Simulation summary

Task: estimate the PBEsol result for In2Co (Fddd) (5 GPa).
Answer: density of states within about 0.4 eV of the Fermi energy 0.902 states/eV per atom

Q: What does TM give for B substituting for C (next to 3 Ta and 3 V) in HfTaVC2 (R3m) (1 in 14)?
A: The density of states within about 0.4 eV of the Fermi energy is 0.478 states/eV per atom.

Task: estimate the PBEsol result for Ni substituting for Cu in ZrCuGe2 (P4/nmm) (1 in 8).
Answer: density of states within about 0.4 eV of the Fermi energy 0.426 states/eV per atom

Q: What does r2SCAN+D3(BJ) give for NbO2 (niobium dioxide) (P6_3/mmc)?
A: The density of states within about 0.4 eV of the Fermi energy is 0.661 states/eV per atom.

Task: estimate the BEEF-vdW result for yttrium replacing lanthanum (Y_La) (17-fold site) in Zn9Ru2La3 (C2/m) (1 in every 6 substituted).
Answer: density of states within about 0.4 eV of the Fermi energy 0.650 states/eV per atom

Task: estimate the optPBE-vdW result for the neutral tellurium vacancy (V_Te) (site 1 of 5) in PtSeTe (P3m1) (45-site supercell).
Answer: density of states within about 0.4 eV of the Fermi energy 0.371 states/eV per atom

Task: estimate the r²SCAN result for nickel replacing tin (Ni_Sn) in ζ′-SnAu5 (1 in every 4 substituted).
Answer: density of states within about 0.4 eV of the Fermi energy 0.398 states/eV per atom

Q: What does r²SCAN give for GaCrV6 (Pm-3)?
A: The density of states within about 0.4 eV of the Fermi energy is 1.018 states/eV per atom, the Voigt–Reuss–Hill shear modulus is 80.41 GPa, the Hill Young's modulus E_H is 212.5 GPa, the stiffness matrix element C11 is 324.0 GPa, the stiffness matrix element C12 is 135.3 GPa and the stiffness matrix element C44 is 72.28 GPa.

Task: estimate the r2SCAN+SOC result for Y5O7 (C2/m) (+1.5% uniaxial strain along [010]).
Answer: density of states within about 0.4 eV of the Fermi energy 0.139 states/eV per atom

Task: estimate the HSE06 result for anti-CdI2-type tantalum hemicarbide.
Answer: density of states within about 0.4 eV of the Fermi energy 0.202 states/eV per atom, Voigt–Reuss–Hill shear modulus 154.9 GPa, Hill Young's modulus E_H 392.5 GPa, stiffness matrix element C11 508.6 GPa, stiffness matrix element C12 185.9 GPa and stiffness matrix element C13 147.7 GPa

Q: What does PBEsol give for niobium replacing aluminum (Nb_Al) in Cr3Si-type AlMo3 (1 in every 8 substituted)?
A: The density of states within about 0.4 eV of the Fermi energy is 0.491 states/eV per atom.

Q: What does r²SCAN give for ruthenium replacing cobalt (Ru_Co) (site 2 of 4) in Co7Rh3 (P-6m2) (dopant: Ru, 14.3%)?
A: The density of states within about 0.4 eV of the Fermi energy is 0.904 states/eV per atom, the spin polarisation of the electronic states near the Fermi level is -34.78 %, the total magnetization of the cell is 13.33 μB and the largest local magnetic moment (spin contribution) is 2.039 μB.

Q: What does r²SCAN give for ScSrS2 (Imma) (P-1-type ordering)?
A: The density of states within about 0.4 eV of the Fermi energy is 0.432 states/eV per atom and the relative energy vs. R-3m ordering is 74.91 meV per atom.

Q: What does r²SCAN give for MgMnRh2 (R-3m)?
A: The density of states within about 0.4 eV of the Fermi energy is 0.546 states/eV per atom and the largest local magnetic moment (spin contribution) is 3.928 μB.

Q: What does r2SCAN+rVV10 give for 1T-NbS2 (P-3m1)?
A: The density of states within about 0.4 eV of the Fermi energy is 0.511 states/eV per atom.

Q: What does OFR2 give for Ti2VC3 (P4/mmm)?
A: The density of states within about 0.4 eV of the Fermi energy is 0.348 states/eV per atom.

Q: What does PBEsol give for U2Fe3Al (P63/mmc) (remark: doubtful)?
A: The density of states within about 0.4 eV of the Fermi energy is 1.545 states/eV per atom, the spin polarisation of the electronic states near the Fermi level is -21.52 %, the Voigt–Reuss–Hill shear modulus is 20.96 GPa, the Hill Young's modulus E_H is 60.37 GPa, the stiffness matrix element C11 is 213.5 GPa and the stiffness matrix element C12 is 188.9 GPa.

Task: estimate the r²SCAN result for a neutral zinc self-interstitial (Zn_i) in ZnRu2La2 (C2/m) (30-site supercell).
Answer: density of states within about 0.4 eV of the Fermi energy 0.614 states/eV per atom

Q: What does TM give for a neutral Ga vacancy (14-fold site) in RuRh2Ga3 (P4/mmm) (24-atom cell)?
A: The density of states within about 0.4 eV of the Fermi energy is 0.508 states/eV per atom.

Task: estimate the optB88-vdW result for mercury replacing indium (Hg_In) in InNb3 (P4/mmm) (1 in every 8 substituted).
Answer: density of states within about 0.4 eV of the Fermi energy 0.690 states/eV per atom

Task: estimate the vdW-DF2 result for Nb2ZrSnS8 (P3m1).
Answer: density of states within about 0.4 eV of the Fermi energy 0.367 states/eV per atom

Task: estimate the optB86b-vdW result for platinum replacing iron (Pt_Fe) in FeCo2Si (Fm-3m) (dopant: Pt, 25%).
Answer: density of states within about 0.4 eV of the Fermi energy 0.899 states/eV per atom, spin polarisation of the electronic states near the Fermi level -55.02 %, total magnetization of the cell 17.51 μB and largest local magnetic moment (spin contribution) 2.726 μB

Q: What does SCAN give for PtWHf2 (Cmmm)?
A: The density of states within about 0.4 eV of the Fermi energy is 0.621 states/eV per atom.

Task: estimate the PBEsol result for the neutral gallium vacancy (V_Ga) (5-fold site) in Ga6Sr (P4/mmm) (28-site supercell).
Answer: density of states within about 0.4 eV of the Fermi energy 0.350 states/eV per atom

Task: estimate the r2SCAN+SOC result for CuIrMg2O6 (R3).
Answer: density of states within about 0.4 eV of the Fermi energy 0.509 states/eV per atom

Task: estimate the PBEsol result for Au4Ge4Bi3Sb (P3m1).
Answer: density of states within about 0.4 eV of the Fermi energy 0.457 states/eV per atom, Voigt–Reuss–Hill shear modulus 14.47 GPa, Hill Young's modulus E_H 40.48 GPa, stiffness matrix element C11 82.03 GPa, stiffness matrix element C12 49.07 GPa and stiffness matrix element C13 64.72 GPa

Task: estimate the mBEEF result for WZn12 (Im-3).
Answer: density of states within about 0.4 eV of the Fermi energy 0.281 states/eV per atom

Task: estimate the PBEsol result for AuRhMg2 (Fm-3m).
Answer: density of states within about 0.4 eV of the Fermi energy 0.388 states/eV per atom

Task: estimate the r2SCAN+D3(BJ) result for Sn substituting for Pt in PtTe (R-3m) (1 in 14).
Answer: density of states within about 0.4 eV of the Fermi energy 0.443 states/eV per atom

Q: What does HSE06 give for ZrTeSe (P1)?
A: The density of states within about 0.4 eV of the Fermi energy is 0.234 states/eV per atom.

Q: What does WC give for Bi5GeS5 (C2/m)?
A: The density of states within about 0.4 eV of the Fermi energy is 0.378 states/eV per atom.

Q: What does HSE06 give for Ag3ZnCu2La6 (I4mm)?
A: The density of states within about 0.4 eV of the Fermi energy is 0.804 states/eV per atom.